r2SCAN meta-GGA predicts that a (001) slab of Ga(SO₄)F [C2/c, monoclinic] (top layer a half-occupied layer of Ga, then O, from the bulk band edges) has a surface ionization energy of 9.7 eV.